Computed values

| Formula | Symmetry | Case | Functional | Substitution energy E_sub [eV] |
|---|---|---|---|---|
| A15 Mo3Sn | Pm-3n, no. 223 | copper substitutional on molybdenum, 1 out of 24 | r2SCAN+D3(BJ)-ATM+SOC | 1.4 |